Calculated properties

* Sc6BiAs3P2 (C2/m): DFT-r2SCAN colour parameter L* 71, a* 0.00, CIELAB b* (+ yellow, − blue) 0.00, C*_ab 1
* Ba₂N₃W (P1̄), at 600 K: DFT-r2SCAN ω at 50% κ_ph accumulation 44 cm⁻¹, ω at 90% κ_ph accumulation 130 cm⁻¹
* C₆H₆AgLiN₄ (P2₁/c): r2SCAN+rVV10 energy above the ground-state hull 265 meV per atom, atomization energy per atom 4.69 eV/atom, ρ_calc 1.87 g/cc
* Ba₃Ca₂Ge₂N₆ (C2/m), (111̄) surface: DFT-r2SCAN (remark: may be polar) γ_surf 1.01 J/m2
* MgSb2O6 (P42/mnm), holes: r2SCAN + spin-orbit coupling Seebeck coefficient at 600 K and a carrier concentration of 1e+18 cm⁻³ 643 uV/K, Seebeck coefficient at 600 K and a carrier concentration of 1e+19 cm⁻³ 445 uV/K, Seebeck coefficient at 600 K and a carrier concentration of 1e+20 cm⁻³ 252 uV/K, Seebeck coefficient at 600 K and a carrier concentration of 1e+21 cm⁻³ 92 uV/K
* CaY₅Zn₆ (Cmmm): DFT-r2SCAN interband imaginary permittivity ε″ at 3 eV 13, interband imaginary permittivity ε″ at 5 eV 4.6
* andalusite (Al₂O₅Si): r2SCAN shifted to the HSE06 gap long-wavelength refractive index 1.60, ε_∞ 2.57, 589 nm refractive index 1.61, Δn (long-wavelength limit) 0.010, birefringence Δn at 589 nm 0.011, constringence 87; vs observed: refractive index = 1.638 (andalusite, single crystal, at 589 nm, mean of principal indices), size of the birefringence = 0.01 (andalusite, single crystal, average value for the natural mineral)
* Al2SbP (I-42d): r2SCAN+rVV10 G 41 GPa, modulus of elasticity 103 GPa
* Y4ScAg5 (P4/mmm): DFT-r2SCAN interband imaginary permittivity ε″ at 3 eV 6.2, interband imaginary permittivity ε″ at 5 eV 5.6
* Pb₆Te₅ (C2/m), (101̄) surface: r2SCAN+rVV10 γ_surf 0.30 J/m2
* GeTa (P6̄m2): DFT-r2SCAN density of electronic states g(E) within roughly 0.2 eV on either side of the Fermi level 0.399 states/eV per atom, mean Fermi speed 6.726 10⁵ m/s
* KLiZnO2 (C2/m), at 300 K: DFT-r2SCAN upper cut-off frequency enclosing 50% of the integrated spectral thermal conductivity κ(ω) for 100 nm grains 86 cm⁻¹, upper cut-off frequency enclosing 90% of the integrated spectral thermal conductivity κ(ω) for 100 nm grains 224 cm⁻¹
* Co₂N₃Sr₂ (P4̄m2): DFT-r2SCAN volume per atom 15.3 Å³/atom
* Br₄CuLiRb (P1̄): r2SCAN+rVV10 energy above the ground-state hull 50 meV per atom, atomization energy per atom 3.00 eV/atom, ρ_calc 3.90 g/cc
* Mg₉Pt₄Y₁₁ (Cmmm): DFT-r2SCAN total spin moment M_spin with spin–orbit coupling (SOC) 0.87 μB per formula unit
* CaNbO₆SrTi (F4̄3m): DFT-r2SCAN bulk modulus B_0 176 GPa
* BaCuSb₂ (Cmcm): r2SCAN+rVV10 stiffness coefficient c11 74.0 GPa, stiffness coefficient c12 36.2 GPa, stiffness coefficient c13 49.1 GPa, stiffness coefficient c22 103 GPa, stiffness coefficient c23 28.6 GPa, stiffness coefficient c33 91.4 GPa
* rutile chromium dioxide (P4₂/mnm): r2SCAN+U ratio of bulk modulus to shear modulus 2.05, longitudinal sound velocity v_L 9.06 km s⁻¹, shear wave velocity 4.93 km s⁻¹, average sound speed v_avg 5.50 km s⁻¹, T_Debye 773 K, κ_L,min 2.3 W/(m K)
* titanite-type CaGe₂O₅ (C2/c), substitutional La impurity at the Ca site, in the growth that favours it most: r2SCAN with HSE06 band edges defect formation energy at mid-gap -0.44 eV
* Cu₂InS₂Se (Cc): DFT-r2SCAN indium electric field gradient (V_zz) -3.66 ×10²¹ V/m², quadrupole asymmetry parameter for indium 1, abs(C_Q) for In 68.3 MHz, highest ν_NQR(In) 10.4 MHz, selenium electric field gradient (V_zz) 11.0 ×10²¹ V/m², quadrupole asymmetry parameter for selenium 0.22
* Cu₄Sn₄Y₃ (Immm): DFT-r2SCAN reflectance (λ = 450 nm) 49 %, reflectance (λ = 550 nm) 49 %, reflectance (λ = 633 nm) 47 %, reflectance (λ = 650 nm) 48 %
* calcium peroxide (C2/c): DFT-r2SCAN computed energy gap 3.71 eV
* F₆MgRa₂ (I4/mmm): DFT-r2SCAN electron effective mass in the ab plane 0.42 mₑ, m_e*[001] 0.44 mₑ
* Al₄Pt₃TiY₂ (P4̄m2): TASK density of electronic states g(E) within roughly 0.4 eV on either side of the Fermi level 0.588 states/eV per atom
* Zn2GeSiN4 (Pmn21): DFT-HSE06 largest principal value of the lattice thermal conductivity tensor at 300 K (HSE06, phonon BTE) 64.51 W/(m K)
* GaO₆SbSr₂ (R3̄): DFT-HSE06 net magnetization 0.00 μB/atom
* InPdTa (Cmcm): MACE-MPA-0 (machine-learned potential) bulk modulus B_0 135 GPa
* SrPdTe (P63/mmc): r2SCAN+rVV10 ab-plane hole mass 0.12 mₑ, hole effective mass along the c axis 0.96 mₑ
* BiF₆K₂Tl (R3): DFT-r2SCAN volume per atom 20.2 Å³/atom
* As₂BaSe₆Te₂ (P1̄): r2SCAN+rVV10 volume per atom 30.3 Å³/atom
* Ge₂In₂La₃Pt₄ (P3̄m1): DFT-r2SCAN colour parameter L* 77, a* 0.00, CIELAB b* (+ yellow, − blue) 10, C*_ab 10
* Br₅CdLiNa₂ (Cmc2₁): r2SCAN+rVV10 heat of formation -1.50 eV/atom